DFT results

Formula & Symmetry & Method & Remark & Result \\
\hline
tetragonal NpAsS & P4/nmm & DFT-PBEsol & another spin order may be lower & total magnetic moment 3.64 μB per formula unit \\
KTi3TaO9 & Pmn2_1, #31 & DFT-r2SCAN & - & magnetic moment 0.00 μB per formula unit \\
Rb4NaYO4 & I222 & DFT-r2SCAN & - & total magnetic moment 0.00 μB/formula unit \\
hexagonal V$_3$CS$_2$ & P6$_3$/mmc & DFT-r2SCAN & - & total magnetic moment per formula unit 0.00 μB \\
trigonal K$_3$DyV$_2$O$_8$ & P$\bar{3}$m1 & DFT-r2SCAN & 4f moments left out & magnetic moment 0.00 μB per formula unit \\
tetragonal Ni$_3$Pd$_5$ & P4/mmm & DFT-r2SCAN & - & net moment per formula unit 4.44 μB \\
rhombohedral LiLaTe$_2$ & R$\bar{3}$m & r2SCAN+rVV10 & - & total magnetic moment per formula unit 0.00 μB \\
tetragonal Na$_{12}$Ba & I4/mmm & DFT-r2SCAN & - & net moment per formula unit 0.00 μB \\
LiBaGa3N4 & P42/m & r2SCAN+rVV10 & - & total spin moment 0.00 μB per formula unit \\
rhombohedral Mn$_2$CrNbO$_6$ & R3 & r2SCAN+U & - & total magnetic moment 0.00 μB/formula unit \\
tetragonal Ba$_2$LuNbO$_6$ & I4/m & DFT-HSE06 & - & magnetic moment 0.00 μB/formula unit \\
monoclinic MgV$_2$Cl$_6$ & C2/m & r2SCAN+D3(BJ) & not the ground state & total spin moment 6.00 μB/formula unit \\
cubic GaCr$_4$Se$_8$ & F$\bar{4}$3m & DFT-r2SCAN & - & net moment 11.00 μB/formula unit \\
Ag2MnV3O8 & P31c & DFT-r2SCAN & another spin order may be lower & net magnetic moment 7.99 μB per formula unit \\
tetragonal VAu$_3$ & I4/mmm & BLYP & not the ground state & net moment m per formula unit 2.66 μB \\
cubic SmCuO$_3$ & Pm$\bar{3}$m & TASK & another spin order may be lower & total spin moment per formula unit 4.76 μB \\